First-principles data

We ran PBE on monoclinic Tl₂TeI₆ [P2₁/c] and found that its unit-cell volume (18 atoms) is 799.9 Å³.
When orthorhombic SrCuAg [Imm2] is calculated with r²SCAN, the unit-cell volume (12 atoms) is 276.8 Å³.